{"compound": "alpha-tungsten disilicide", "method": "r2SCAN, quasi-harmonic to first order", "mean linear thermal expansion at 300 K by r2SCAN [10⁻⁶/K]": 6.4, "mean linear thermal expansion from 300 to 1000 K by r2SCAN [10⁻⁶/K]": 7.2, "mean Grüneisen parameter at 300 K by r2SCAN": 1.67, "thermal pressure coefficient at 300 K by r2SCAN [MPa/K]": 4.38, "experiment": "linear thermal expansion coefficient 7.9 10⁻⁶/K (tetragonal)"}
{"compound": "hexagonal RhBO3", "space_group": "P6322", "method": "r2SCAN, quasi-harmonic to first order", "mean linear thermal expansion at 300 K by r2SCAN [10⁻⁶/K]": 4.5, "mean linear thermal expansion from 300 to 1000 K by r2SCAN [10⁻⁶/K]": 6.0, "mean Grüneisen parameter at 300 K by r2SCAN": 1.07, "thermal pressure coefficient at 300 K by r2SCAN [MPa/K]": 2.86}